| Formula | Symmetry | Method | Result |
|---|---|---|---|
| Ag<sub>3</sub>CuAu<sub>8</sub> | C222 | MACE-MPA-0 (machine-learned potential) | volume of the unit cell (24 atoms) 487.4 Å³ |
| lead(II) titanate | Amm2 | PET-OMAD-S (machine-learned potential) | conventional cell volume (10 atoms) 123.6 Å³ |
| tetrafluorogermane | I-43m | vdW-DF-cx | unit cell volume 169.2 Å³; number of formula units Z 2 |
| mercury chromite | Fd-3m | GGA-PBEsol | conventional cell volume (Z = 8) 644.0 Å³ |
| Ba<sub>2</sub>CdZnS<sub>4</sub> | Cm | r2SCAN+rVV10 | cell volume 412.8 Å³; number of formula units Z 2 |
| half-Heusler HfCoSb | F-43m | HSE06+D3 | unit cell volume 208.1 Å³; number of atoms in the cell 12 |
| Zn<sub>2</sub>Si<sub>2</sub>PSb<sub>2</sub>As | C2 | r²SCAN | unit cell volume (16 atoms) 378.5 Å³; volume per atom 23.65 Å³ |
| CaLu<sub>4</sub>Au<sub>5</sub> | Cmcm | r²SCAN | conventional cell volume 907.2 Å³; number of formula units Z 4 |
| ZnBe<sub>2</sub>Se<sub>3</sub> | Cc | r²SCAN | unit-cell volume 453.6 Å³; number of formula units Z 4 |
| monoclinic InGaAl₄N₆ | Cm | GGA-PBEsol | volume of the conventional unit cell 273.3 Å³; number of formula units Z 2 |
| SrSm2Al2O7 | I4/mmm | r²SCAN | unit cell volume 274.3 Å³; number of formula units Z 2; volume per atom 11.43 Å³ |
| CoIrGe<sub>2</sub> | P2<sub>1</sub>/m | r²SCAN | unit cell volume (8 atoms) 115.4 Å³ |
| WIrRhAl | I4/mmm | PET-MAD-S 1.6 (machine-learned potential) | volume of the conventional unit cell (16 atoms) 225.9 Å³ |
| NbV | Pm-3m | revPBE | unit cell volume (Z = 1) 32.39 Å³; volume per atom 16.20 Å³ |
| HgZn4Se3STe | Pm | GGA-PBEsol | unit cell volume 478.5 Å³; number of atoms in the cell 20; volume per atom 23.93 Å³ |
| SbGa<sub>2</sub>Al<sub>3</sub>As<sub>6</sub> | P3m1 | PBEsol+SOC | unit cell volume 291.5 Å³; number of atoms in the cell 12 |